Computed values

- Hf2MnZn in P4/mmm, (102) surface, ending in Hf over MnZn: r²SCAN azimuthally averaged tensile surface stress 2.7 N/m
- BaPb in Cmcm, (010) surface, ending in Ba over Pb: r²SCAN azimuthally averaged tensile surface stress 0.4 N/m